| compound | symmetry | functional | crystal density [g/cm³] | nearest-neighbor distance averaged over all atoms [angstrom] | lattice parameter a [angstrom] | length of lattice vector b [angstrom] | lattice parameter c [angstrom] | ⟨dNN⟩ (Ga site, 6-fold coordination) [angstrom] |
|---|---|---|---|---|---|---|---|---|
| CuGaBaS3 | Cmcm | r2SCAN | 4.909 | 2.470 | 3.825 | 13.12 | 9.890 | 2.554 |